{"compound": "PbSn3Se4", "space_group": "No. 221", "method": "r²SCAN", "cell volume [Å³]": 222.2, "number of formula units Z": 1}
{"compound": "CdPt5", "space_group": "No. 65", "method": "PBEsol", "unit cell volume (Z = 2) [Å³]": 185.8}
{"compound": "PaAgCsS3", "space_group": "No. 63", "method": "r2SCAN+rVV10", "cell volume (Z = 4) [Å³]": 664.1, "volume per atom [Å³]": 27.67}
{"compound": "CuLi2Sb", "space_group": "No. 216", "method": "PBEsol", "volume of the unit cell (Z = 4) [Å³]": 243.7}
{"compound": "ZnPtNbY", "space_group": "No. 6", "method": "PBE", "cell volume (4 atoms) [Å³]": 78.18}
{"compound": "In2SrGeO6", "space_group": "No. 65", "method": "r²SCAN", "conventional cell volume [Å³]": 272.0, "number of atoms in the cell": 20}
{"compound": "Zn3AuPt2Y3", "space_group": "No. 189", "method": "r²SCAN", "unit cell volume (Z = 1) [Å³]": 178.1}
{"compound": "NaRbCsP", "space_group": "No. 186", "method": "rSCAN", "volume of the conventional unit cell [Å³]": 293.5, "number of atoms in the cell": 8}
{"compound": "PbCd3S4", "space_group": "No. 221", "method": "MS1", "conventional cell volume [Å³]": 177.3, "number of formula units Z": 1}
{"compound": "MgCdHgZnTe4", "space_group": "Pm", "method": "PET-MAD-S 1.6 (machine-learned potential)", "volume of the conventional unit cell (8 atoms) [Å³]": 264.8}
{"compound": "SiC", "space_group": "No. 156", "method": "PBEsol", "unit-cell volume [Å³]": 103.5, "number of formula units Z": 5}
{"compound": "CuLaSe3", "space_group": "No. 167", "method": "PBEsol", "volume of the conventional unit cell (hexagonal axes, Z = 6) [Å³]": 645.5}